{"compound": "B1 zirconium mononitride", "method": "GGA-PBE", "cell volume V (Z = 4) [Å³]": 97.62, "volume per atom [Å³]": 12.20}
{"compound": "ZrAlC", "space_group": "P4/nmm, #129", "method": "GGA-PBEsol", "cell volume V (6 atoms) [Å³]": 83.42}
{"compound": "TbCo2As2", "space_group": "I4/mmm, #139", "method": "r²SCAN", "cell volume V (10 atoms) [Å³]": 156.9}
{"compound": "fresnoite (Ba2TiSi2O8)", "method": "r²SCAN", "cell volume V [Å³]": 381.4, "number of atoms in the cell": 26, "volume per atom [Å³]": 14.67}
{"compound": "HgGa4As4Se", "space_group": "R3m, #160", "method": "r2SCAN+rVV10", "cell volume V (hexagonal axes, Z = 3) [Å³]": 707.7, "volume per atom [Å³]": 23.59}
{"compound": "YGe", "space_group": "P21/m", "method": "GAM", "cell volume V (4 atoms) [Å³]": 91.81, "volume per atom [Å³]": 22.95}
{"compound": "Li2HgSiS3Se", "space_group": "Cm", "method": "MACE-MPA-0 (machine-learned potential)", "cell volume V [Å³]": 351.8, "number of formula units Z": 2, "volume per atom [Å³]": 21.99}
{"compound": "SiTeS", "space_group": "P21/c, #14", "method": "r²SCAN", "cell volume V (Z = 4) [Å³]": 376.0}